Task: estimate the r2SCAN result for Cu2YLa2 (P4/mbm, no. 127) (remark: metallic, and in good metals electrons carry most of the heat).
Answer: B/G 4.86, longitudinal speed of sound 3.19 km s⁻¹, transverse elastic wave velocity vt 1.28 km s⁻¹, mean sound speed 1.45 km s⁻¹, T_Debye 146 K and minimum lattice contribution to the thermal conductivity 0.36 W/m·K

Task: estimate the r2SCAN result for AlMgSc (P63/mmc, no. 194) (remark: metallic, and in good metals electrons carry most of the heat).
Answer: B/G 1.28, longitudinal speed of sound 7.25 km s⁻¹, transverse elastic wave velocity vt 4.48 km s⁻¹, mean sound speed 4.94 km s⁻¹, T_Debye 538 K and minimum lattice contribution to the thermal conductivity 1.2 W/m·K

Q: What does r2SCAN give for PtFe7N2 (Fm-3m, no. 225) (remark: metallic, and in good metals electrons carry most of the heat)?
A: The B/G is 2.54, the longitudinal speed of sound is 5.91 km s⁻¹, the transverse elastic wave velocity vt is 3.00 km s⁻¹, the mean sound speed is 3.37 km s⁻¹, the T_Debye is 449 K and the minimum lattice contribution to the thermal conductivity is 1.3 W/m·K.

Q: What does r2SCAN+rVV10 give for SnGaSr2N (P21/m, no. 11)?
A: The B/G is 1.48, the longitudinal speed of sound is 4.33 km s⁻¹, the transverse elastic wave velocity vt is 2.58 km s⁻¹, the mean sound speed is 2.86 km s⁻¹, the T_Debye is 290 K and the minimum lattice contribution to the thermal conductivity is 0.61 W/m·K.

Q: What does r2SCAN give for Ru6NiTa5 (Immm, no. 71) (remark: metallic, and in good metals electrons carry most of the heat)?
A: The B/G is 3.32, the longitudinal speed of sound is 5.04 km s⁻¹, the transverse elastic wave velocity vt is 2.34 km s⁻¹, the mean sound speed is 2.63 km s⁻¹, the T_Debye is 316 K and the minimum lattice contribution to the thermal conductivity is 0.88 W/m·K.

Task: estimate the r2SCAN result for Cs3Mo2O7Br (P63/mmc).
Answer: B/G 2.12, longitudinal speed of sound 2.96 km s⁻¹, transverse elastic wave velocity vt 1.59 km s⁻¹, mean sound speed 1.78 km s⁻¹, T_Debye 187 K and minimum lattice contribution to the thermal conductivity 0.42 W/m·K

Task: estimate the r2SCAN+U+rVV10 result for Cr3O8 (C2/m, no. 12).
Answer: B/G 1.51, longitudinal speed of sound 4.50 km s⁻¹, transverse elastic wave velocity vt 2.67 km s⁻¹, mean sound speed 2.96 km s⁻¹, T_Debye 380 K and minimum lattice contribution to the thermal conductivity 1.0 W/m·K

Q: What does r2SCAN give for OsOF3 (P212121)?
A: The B/G is 1.18, the longitudinal speed of sound is 3.73 km s⁻¹, the transverse elastic wave velocity vt is 2.36 km s⁻¹, the mean sound speed is 2.59 km s⁻¹, the T_Debye is 336 K and the minimum lattice contribution to the thermal conductivity is 0.89 W/m·K.

Q: What does r2SCAN give for Rh2CoFe5 (I4/mmm, no. 139) (remark: metallic, and in good metals electrons carry most of the heat)?
A: The B/G is 1.87, the longitudinal speed of sound is 6.26 km s⁻¹, the transverse elastic wave velocity vt is 3.50 km s⁻¹, the mean sound speed is 3.89 km s⁻¹, the T_Debye is 499 K and the minimum lattice contribution to the thermal conductivity is 1.4 W/m·K.

Q: What does r2SCAN give for Ir2Y2Si (C2/c, no. 15) (remark: metallic, and in good metals electrons carry most of the heat)?
A: The B/G is 3.27, the longitudinal speed of sound is 4.31 km s⁻¹, the transverse elastic wave velocity vt is 2.01 km s⁻¹, the mean sound speed is 2.26 km s⁻¹, the T_Debye is 249 K and the minimum lattice contribution to the thermal conductivity is 0.64 W/m·K.

Q: What does r2SCAN give for Pt3Cu2Zn4 (C2/m) (remark: metallic, and in good metals electrons carry most of the heat)?
A: The B/G is 3.62, the longitudinal speed of sound is 4.23 km s⁻¹, the transverse elastic wave velocity vt is 1.90 km s⁻¹, the mean sound speed is 2.14 km s⁻¹, the T_Debye is 266 K and the minimum lattice contribution to the thermal conductivity is 0.78 W/m·K.

Q: What does r2SCAN+rVV10 give for C12H4B2Br2Cl4 (C2/c, no. 15)?
A: The B/G is 1.97, the longitudinal speed of sound is 3.04 km s⁻¹, the transverse elastic wave velocity vt is 1.67 km s⁻¹, the mean sound speed is 1.87 km s⁻¹, the T_Debye is 228 K and the minimum lattice contribution to the thermal conductivity is 0.60 W/m·K.

Task: estimate the r2SCAN result for RhSc2Si2 (C2/m, no. 12) (remark: metallic, and in good metals electrons carry most of the heat).
Answer: B/G 1.68, longitudinal speed of sound 6.92 km s⁻¹, transverse elastic wave velocity vt 3.99 km s⁻¹, mean sound speed 4.43 km s⁻¹, T_Debye 513 K and minimum lattice contribution to the thermal conductivity 1.3 W/m·K

Task: estimate the r2SCAN result for Nb2NiAs (P21/m) (remark: metallic, and in good metals electrons carry most of the heat).
Answer: B/G 2.18, longitudinal speed of sound 6.20 km s⁻¹, transverse elastic wave velocity vt 3.31 km s⁻¹, mean sound speed 3.69 km s⁻¹, T_Debye 442 K and minimum lattice contribution to the thermal conductivity 1.2 W/m·K

Task: estimate the r2SCAN+rVV10 result for InAgGeS4 (I-4, no. 82).
Answer: B/G 2.65, longitudinal speed of sound 3.63 km s⁻¹, transverse elastic wave velocity vt 1.82 km s⁻¹, mean sound speed 2.04 km s⁻¹, T_Debye 210 K and minimum lattice contribution to the thermal conductivity 0.48 W/m·K

Q: What does r2SCAN give for Ni6Ti7 (R-3m, no. 166) (remark: metallic, and in good metals electrons carry most of the heat)?
A: The B/G is 2.07, the longitudinal speed of sound is 6.44 km s⁻¹, the transverse elastic wave velocity vt is 3.49 km s⁻¹, the mean sound speed is 3.89 km s⁻¹, the T_Debye is 487 K and the minimum lattice contribution to the thermal conductivity is 1.3 W/m·K.

Task: estimate the r2SCAN result for InAu4Ba5 (P4/mmm, no. 123) (remark: metallic, and in good metals electrons carry most of the heat).
Answer: B/G 2.24, longitudinal speed of sound 2.58 km s⁻¹, transverse elastic wave velocity vt 1.36 km s⁻¹, mean sound speed 1.52 km s⁻¹, T_Debye 141 K and minimum lattice contribution to the thermal conductivity 0.29 W/m·K

Task: estimate the r2SCAN result for RhGeF6 (P-1, no. 2).
Answer: B/G 1.47, longitudinal speed of sound 3.89 km s⁻¹, transverse elastic wave velocity vt 2.32 km s⁻¹, mean sound speed 2.57 km s⁻¹, T_Debye 331 K and minimum lattice contribution to the thermal conductivity 0.89 W/m·K

Q: What does r2SCAN+rVV10 give for ZnK4P2 (R-3m, no. 166)?
A: The B/G is 2.17, the longitudinal speed of sound is 3.95 km s⁻¹, the transverse elastic wave velocity vt is 2.11 km s⁻¹, the mean sound speed is 2.36 km s⁻¹, the T_Debye is 218 K and the minimum lattice contribution to the thermal conductivity is 0.44 W/m·K.

Task: estimate the r2SCAN+U result for Ca2MoO4F (C2/m).
Answer: B/G 1.63, longitudinal speed of sound 6.55 km s⁻¹, transverse elastic wave velocity vt 3.80 km s⁻¹, mean sound speed 4.22 km s⁻¹, T_Debye 550 K and minimum lattice contribution to the thermal conductivity 1.5 W/m·K

Task: estimate the r2SCAN result for Ba3Ge4Si2 (C2/m, no. 12) (remark: metallic, and in good metals electrons carry most of the heat).
Answer: B/G 1.54, longitudinal speed of sound 4.04 km s⁻¹, transverse elastic wave velocity vt 2.38 km s⁻¹, mean sound speed 2.64 km s⁻¹, T_Debye 259 K and minimum lattice contribution to the thermal conductivity 0.53 W/m·K

Q: What does r2SCAN+rVV10 give for CaSr2Te3 (P-3m1, no. 164)?
A: The B/G is 1.57, the longitudinal speed of sound is 3.88 km s⁻¹, the transverse elastic wave velocity vt is 2.28 km s⁻¹, the mean sound speed is 2.53 km s⁻¹, the T_Debye is 229 K and the minimum lattice contribution to the thermal conductivity is 0.44 W/m·K.

Task: estimate the r2SCAN result for Na3U2TiN6 (C2/m).
Answer: B/G 2.23, longitudinal speed of sound 5.07 km s⁻¹, transverse elastic wave velocity vt 2.69 km s⁻¹, mean sound speed 3.00 km s⁻¹, T_Debye 375 K and minimum lattice contribution to the thermal conductivity 1.0 W/m·K

Task: estimate the r2SCAN result for SrCa2Pd2Pt7 (R-3m) (remark: metallic, and in good metals electrons carry most of the heat).
Answer: B/G 2.38, longitudinal speed of sound 4.28 km s⁻¹, transverse elastic wave velocity vt 2.22 km s⁻¹, mean sound speed 2.48 km s⁻¹, T_Debye 279 K and minimum lattice contribution to the thermal conductivity 0.69 W/m·K